Computed values

| Formula | Method | Remark | Result |
|---|---|---|---|
| amorphous In59Al32Zn9 oxide | r2SCAN+rVV10 | a learned potential made the glass | constant-volume specific heat (harmonic approximation, 100 K) 0.181 kJ/(kg K); constant-volume specific heat (harmonic approximation, 150 K) 0.270 kJ/(kg K); constant-volume specific heat (harmonic approximation, 200 K) 0.340 kJ/(kg K); constant-volume specific heat (harmonic approximation, 250 K) 0.393 kJ/(kg K); constant-volume specific heat (harmonic approximation, 300 K) 0.433 kJ/(kg K); constant-volume specific heat (harmonic approximation, 400 K) 0.485 kJ/(kg K) |
| amorphous Sn<sub>16.2</sub>Ge<sub>8.8</sub>W<sub>6.2</sub>O<sub>68.8</sub> | r2SCAN+rVV10 | a learned potential made the glass | constant-volume specific heat (harmonic approximation, 100 K) 0.162 kJ/(kg K); constant-volume specific heat (harmonic approximation, 150 K) 0.238 kJ/(kg K); constant-volume specific heat (harmonic approximation, 200 K) 0.297 kJ/(kg K); constant-volume specific heat (harmonic approximation, 250 K) 0.343 kJ/(kg K); constant-volume specific heat (harmonic approximation, 300 K) 0.378 kJ/(kg K); constant-volume specific heat (harmonic approximation, 400 K) 0.425 kJ/(kg K) |
| amorphous AsSeS (atomic ratio As:Se:S = 26:41:33) | r2SCAN+rVV10 | a learned potential made the glass | constant-volume specific heat (harmonic approximation, 100 K) 0.254 kJ/(kg K); constant-volume specific heat (harmonic approximation, 150 K) 0.310 kJ/(kg K); constant-volume specific heat (harmonic approximation, 200 K) 0.341 kJ/(kg K); constant-volume specific heat (harmonic approximation, 250 K) 0.359 kJ/(kg K); constant-volume specific heat (harmonic approximation, 300 K) 0.370 kJ/(kg K); constant-volume specific heat (harmonic approximation, 400 K) 0.382 kJ/(kg K) |
| amorphous Zr<sub>26.7</sub>Y<sub>8</sub>O<sub>65.3</sub> | r2SCAN+rVV10 | a learned potential made the glass | constant-volume specific heat (harmonic approximation, 500 K) 0.536 kJ/(kg K); constant-volume specific heat (harmonic approximation, 600 K) 0.553 kJ/(kg K) |
| amorphous La–Lu–O–N (32.1 at.% La, 9.6 at.% Lu, 50.2 at.% O and 8.2 at.% N) | r2SCAN+rVV10 | a learned potential made the glass | constant-volume specific heat (harmonic approximation, 500 K) 0.333 kJ/(kg K); constant-volume specific heat (harmonic approximation, 600 K) 0.339 kJ/(kg K) |
| amorphous Zr<sub>16.7</sub>Zn<sub>10.9</sub>Hf<sub>5.1</sub>Ta<sub>3.6</sub>O<sub>63.6</sub> | r2SCAN+rVV10 | a learned potential made the glass | constant-volume specific heat (harmonic approximation, 500 K) 0.465 kJ/(kg K); constant-volume specific heat (harmonic approximation, 600 K) 0.479 kJ/(kg K) |
| amorphous Si–B–Ba–O–N (34.8 at.% Si, 4.1 at.% B, 2.5 at.% Ba, 18.7 at.% O and 39.8 at.% N) | r2SCAN+rVV10 | a learned potential made the glass | constant-volume specific heat (harmonic approximation, 100 K) 0.184 kJ/(kg K); constant-volume specific heat (harmonic approximation, 150 K) 0.317 kJ/(kg K); constant-volume specific heat (harmonic approximation, 200 K) 0.439 kJ/(kg K); constant-volume specific heat (harmonic approximation, 250 K) 0.545 kJ/(kg K); constant-volume specific heat (harmonic approximation, 300 K) 0.636 kJ/(kg K); constant-volume specific heat (harmonic approximation, 400 K) 0.773 kJ/(kg K) |
| FeTaB glass (atomic ratio Fe:Ta:B = 65:10:25) | DFT (r2SCAN) | a learned potential made the glass | constant-volume specific heat (harmonic approximation, 500 K) 0.406 kJ/(kg K); constant-volume specific heat (harmonic approximation, 600 K) 0.414 kJ/(kg K) |
| WTiAl glass (atomic ratio W:Ti:Al = 68:17:15) | DFT (r2SCAN) | a learned potential made the glass; some cells are partly ordered | constant-volume specific heat (harmonic approximation, 100 K) 0.113 kJ/(kg K); constant-volume specific heat (harmonic approximation, 150 K) 0.142 kJ/(kg K); constant-volume specific heat (harmonic approximation, 200 K) 0.156 kJ/(kg K); constant-volume specific heat (harmonic approximation, 250 K) 0.164 kJ/(kg K); constant-volume specific heat (harmonic approximation, 300 K) 0.169 kJ/(kg K); constant-volume specific heat (harmonic approximation, 400 K) 0.175 kJ/(kg K) |
| amorphous Zr<sub>23.1</sub>Sr<sub>15.4</sub>O<sub>61.5</sub> | r2SCAN+rVV10 | a learned potential made the glass | constant-volume specific heat (harmonic approximation, 100 K) 0.201 kJ/(kg K); constant-volume specific heat (harmonic approximation, 150 K) 0.295 kJ/(kg K); constant-volume specific heat (harmonic approximation, 200 K) 0.365 kJ/(kg K); constant-volume specific heat (harmonic approximation, 250 K) 0.413 kJ/(kg K); constant-volume specific heat (harmonic approximation, 300 K) 0.448 kJ/(kg K); constant-volume specific heat (harmonic approximation, 400 K) 0.490 kJ/(kg K) |
| amorphous In<sub>24.6</sub>Zn<sub>19.3</sub>O<sub>56.1</sub> | r2SCAN+rVV10 | a learned potential made the glass | constant-volume specific heat (harmonic approximation, 100 K) 0.189 kJ/(kg K); constant-volume specific heat (harmonic approximation, 150 K) 0.270 kJ/(kg K); constant-volume specific heat (harmonic approximation, 200 K) 0.330 kJ/(kg K); constant-volume specific heat (harmonic approximation, 250 K) 0.373 kJ/(kg K); constant-volume specific heat (harmonic approximation, 300 K) 0.403 kJ/(kg K); constant-volume specific heat (harmonic approximation, 400 K) 0.440 kJ/(kg K) |
| amorphous SiBN:H (23 at.% Si, 42 at.% B, 12 at.% N and 23 at.% H, mass density 1.703 g cm⁻³) | r2SCAN+rVV10 | a learned potential made the glass | constant-volume specific heat (harmonic approximation, 100 K) 0.277 kJ/(kg K); constant-volume specific heat (harmonic approximation, 150 K) 0.469 kJ/(kg K); constant-volume specific heat (harmonic approximation, 200 K) 0.655 kJ/(kg K); constant-volume specific heat (harmonic approximation, 250 K) 0.826 kJ/(kg K); constant-volume specific heat (harmonic approximation, 300 K) 0.975 kJ/(kg K); constant-volume specific heat (harmonic approximation, 400 K) 1.20 kJ/(kg K) |
| TiNiFe glass (atomic ratio Ti:Ni:Fe = 56:32:12) | DFT (r2SCAN) | a learned potential made the glass | constant-volume specific heat (harmonic approximation, 100 K) 0.276 kJ/(kg K); constant-volume specific heat (harmonic approximation, 150 K) 0.364 kJ/(kg K); constant-volume specific heat (harmonic approximation, 200 K) 0.407 kJ/(kg K); constant-volume specific heat (harmonic approximation, 250 K) 0.430 kJ/(kg K); constant-volume specific heat (harmonic approximation, 300 K) 0.444 kJ/(kg K); constant-volume specific heat (harmonic approximation, 400 K) 0.458 kJ/(kg K) |
| amorphous Hf<sub>22.6</sub>Si<sub>9.1</sub>Al<sub>2</sub>O<sub>66.3</sub> | r2SCAN+rVV10 | a learned potential made the glass | constant-volume specific heat (harmonic approximation, 500 K) 0.397 kJ/(kg K); constant-volume specific heat (harmonic approximation, 600 K) 0.414 kJ/(kg K) |
| FeNiP glass (atomic ratio Fe:Ni:P = 50:33:17) | DFT (r2SCAN) | a learned potential made the glass | constant-volume specific heat (harmonic approximation, 100 K) 0.251 kJ/(kg K); constant-volume specific heat (harmonic approximation, 150 K) 0.341 kJ/(kg K); constant-volume specific heat (harmonic approximation, 200 K) 0.389 kJ/(kg K); constant-volume specific heat (harmonic approximation, 250 K) 0.416 kJ/(kg K); constant-volume specific heat (harmonic approximation, 300 K) 0.432 kJ/(kg K); constant-volume specific heat (harmonic approximation, 400 K) 0.449 kJ/(kg K) |
| amorphous Fe56Ni20Nb16Co8 | DFT (r2SCAN) | a learned potential made the glass; some cells are partly ordered | constant-volume specific heat (harmonic approximation, 500 K) 0.388 kJ/(kg K); constant-volume specific heat (harmonic approximation, 600 K) 0.391 kJ/(kg K) |